Calculated properties

When AlPSe₄ (P4̄2c) is calculated with r2SCAN with spin–orbit coupling, the S_undoped(900 K) with DOS scattering is -599 μV/K.
We ran HISS on the (100) surface of Mn3Si (Pmmn) (4.1 Å film) and found that its total magnetic moment per atom is 2.9 μB per atom.
When KSn(SO₄)F (P1̄) is calculated with DFT (r2SCAN), the second-order elastic constant C44 is 14.3 GPa, the second-order elastic constant C55 is 13.3 GPa, the second-order elastic constant C66 is 14.1 GPa, the second-order elastic constant C14 is 3.0 GPa, the second-order elastic constant C15 is 3.4 GPa and the second-order elastic constant C16 is 0.4 GPa.
When stannite-type Cu₂ZnGeSe₄ is calculated with DFT (r2SCAN), the thermal expansion coefficient along the a axis at 300 K is 8.7 ppm/°C, the thermal expansion coefficient along the b axis at 300 K is 8.7 ppm/°C and the c-axis CTE at 300 K is 12.8 ppm/°C.
We ran r2SCAN+U on Pb5Ti5O14 (P1) and found that its mass density is 7.41 g/cm^3 and its E_compound − E_competing phases is 108 meV/atom.
When amorphous Ge48Se32Te20 is calculated with r2SCAN+rVV10 (remark: a learned potential made the glass), the specific heat capacity in the harmonic approximation at 500 K is 0.287 J/g·K and the specific heat capacity in the harmonic approximation at 600 K is 0.288 J/g·K.
We ran r2SCAN+rVV10 on amorphous Al68Hf17Si15 oxide (remark: a learned potential made the glass) and found that its ρ is 4.383 g/cm^3, its elastic modulus is 141.928 GPa, its mean cationic coordination number ⟨CN⟩ is 4.830, its bond length averaged over all bonds is 1.857 angstrom and its energy of formation is -3.258 eV atom⁻¹.
We ran a photodiode's simulation (drift-diffusion, with HSE06's gap and AMSET on r2SCAN's bands) on Hg3BeS4 (I-42m) and found that its photodiode 3 dB bandwidth is 7.19 GHz, its bandwidth-efficiency product is 7.19 GHz, its saturation photocurrent per unit area is 473.5 A/cm² and its quantum efficiency η at λ = 355 nm is 100 %.